DFT results

| crystal | symmetry | system | method | remark | result |
|---|---|---|---|---|---|
| MgCrF6 | R-3 | transition: Curie | HSE06 fit to orders | - | mean-field Curie temperature from HSE06 energy mapping 2 K; HSE06 Weiss constant from a fit to ordered spin states 2 K; magnon bandwidth from HSE06 energy mapping 1 meV; spin-wave stiffness D from HSE06 energy mapping 2 meV Å² |
| Li2RhH4 | I4/mmm | - | r²SCAN | - | Rh 4d contribution to N(E_F) in states per eV per Rh atom 0.22; H 1s contribution to N(E_F) in states per eV per H atom 0.029 |
| SrGa5 | I4/mmm | - | r²SCAN | - | optical reflectivity R at 450 nm 58 %; optical reflectivity R at 550 nm 60 %; optical reflectivity R at 633 nm 60 %; optical reflectivity R at 650 nm 60 % |
| HfZrO4 | Cmmm | In on Zr's site | r2SCAN with HSE06 band edges | further charges may be stable | free-to-bound emission linewidth at 300 K (electron capture in charge state 0) 0.68 eV |
| TaON | C2/m | holes | HSE06 + SOC | - | thermopower at 600 K for a doping level of 1e+18 cm⁻³ 773 uV/K; thermopower at 600 K for a doping level of 1e+19 cm⁻³ 575 uV/K; thermopower at 600 K for a doping level of 1e+20 cm⁻³ 376 uV/K; thermopower at 600 K for a doping level of 1e+21 cm⁻³ 178 uV/K |
| TaIrSe4 | Cm | - | r2SCAN+rVV10 | - | electron effective mass m_e* along the b direction 0.24 m₀; m_e* at 23° from c 1.3 m₀; m_e* at 11° from [101] 4.3 m₀ |
| Sc3PdS | Cmcm | - | r²SCAN | - | λ at the reflectance dip 460 nm; reflectance at the local minimum of the reflection spectrum 30 % |
| Ni6AuAg3In2 | P3m1 | neutral Ni vacancy (VNi) (next to 2 Ag, 1 Au, 3 In and 4 Ni), 36-atom cell, from the pure elements | PET-OMat-S (machine-learned potential) | - | E_f 0.61 eV |
| GaGeSb | P-3m1 | - | r2SCAN+rVV10 | - | mean on-site interatomic force constant (IFC) for Ga 141 N/m; mean on-site interatomic force constant (IFC) for Ge 146 N/m; mean on-site interatomic force constant (IFC) for Sb 163 N/m |
| BaRuSi | Cmcm | - | r2SCAN+rVV10 | - | magnitude of C_Q(Ru) 111 MHz; highest zero-field quadrupole resonance frequency of the Ru nuclei 33.2 MHz; silicon electric field gradient (V_zz) 2.07 ×10²¹ V/m²; Si-site field-gradient asymmetry parameter 0.05 |
| Au2In5Sn3 | P1 | - | GGA-PBEsol | - | Θ_D (elastic) 151.7 K |
| Hf3Nb5Ru4 | I4/mmm | +1% uniaxial strain along [001] | GGA-PBEsol | - | softest optical mode frequency at q = 0 (negative if unstable) 78.71 cm^-1 |